DFT results

When hexagonal Ti₃GeN₂ (P6₃/mmc) (element: Ge, at: M) is calculated with a learned potential, harmonic, on a structure that the potential relaxed and DFT didn't, the first phononic band gap edge ratio from a machine-learned interatomic potential (upper/lower, 1 when there is no gap) is 1.55, the zero-point vibrational energy (ZPVE) from a machine-learning interatomic potential is 64.0 meV/atom, the vibrational entropy at 298 K from a machine-learning potential is 112.2 J/(mol K), the MLIP minimum phonon frequency at M (imaginary modes shown as negative) is 109 cm⁻¹, the Ge phonon band center (MLIP) is 164 cm⁻¹ and the 1D u_rms (Ge, 298 K, ML potential) is 0.075 angstrom.

We ran r2SCAN on orthorhombic Pd₃LaGe (Cmcm) and found that its energy above the convex hull is 24 meV/atom, its cohesive energy is 4.84 eV atom⁻¹, its density of states at the Fermi energy is 0.54 per eV per atom, its band value of the electronic specific heat coefficient is 6.40 mJ/(mol K²) and its density is 9.14 g cm⁻³.